DFT results

Sn4H8N2S2 (space group C2/c) | r2SCAN+rVV10+SOC | unit cell volume: 1045 Å³ | number of atoms in the cell: 64
MoSb (space group P-6m2) | PBEsol | unit cell volume (Z = 1): 38.52 Å³
Zn2SeTe (space group R3m) | PBE | unit cell volume (hexagonal axes): 316.2 Å³ | number of atoms in the cell: 12 | volume per atom: 26.35 Å³
HgIn2Se4 (space group I-4) | r2SCAN | unit cell volume: 412.2 Å³ | number of formula units Z: 2